[r2SCAN+rVV10] Si–C–O glass (64 at.% Si, 29 at.% C and 7 at.% O, mass density 2.610 g cm⁻³) (remark: a learned potential made the glass): E = 181.621 GPa, mean bond length = 2.045 Å, energy of formation = -0.071 eV per atom, pressure = -3.651 GPa
[MACE-MPA-0 (machine-learned potential)] Ca-Mg compound Ca3Mg (space group Cmcm): formation energy from the elements = 0.0 eV per atom
[DFT-HSE06] CsO12P4Y (space group P21/c): theoretical lowest direct bandgap = 7.66 eV, bandgap calculated with spin–orbit coupling (SOC) = 7.67 eV
[DFT-r2SCAN] calcium ruthenium iridium germanide CaRuIrGe2 (space group I-4m2): plasma frequency ωp = 3.78 eV, RMS Fermi velocity = 4.49 ×10⁵ m/s, ρλ = 16.7 ×10⁻¹⁶ Ω m², lowest plasma frequency ωp = 3.46 eV, highest plasma frequency ωp in any direction = 4.35 eV, resistivity–mean free path product along the best axis = 12.1 ×10⁻¹⁶ Ω m²
[DFT-r2SCAN] yttrium copper oxide YCuO3 (space group Pnma), (100) slab, outermost layer 2 O, subsurface Y: surface energy per unit area = 1.2 J/m2
[DFT-HSE06] CsLaSiS4 (space group P21/m): theoretical VBM–CBM gap = 3.8 eV
[r2SCAN+rVV10] GeILa (space group P-3m1): unscreened Drude plasma energy = 2.79 eV, lowest principal unscreened plasma frequency = 0.40 eV, lowest-energy plasmon = 10.85 eV, solar energy absorption of an opaque layer = 57 %, T_lum (film thickness 10 nm) = 54 %, energy width ΔE of the hyperbolic window = 0.13 eV
[r2SCAN + spin-orbit coupling] barium gallium aluminum selenide BaGaAlSe4 (space group P4/nbm), electrons as charge carriers: thermopower S with 1e+18 carriers/cm³ at 600 K = -450 μV K⁻¹, thermopower S with 1e+19 carriers/cm³ at 600 K = -256 μV K⁻¹, thermopower S with 1e+20 carriers/cm³ at 600 K = -101 μV K⁻¹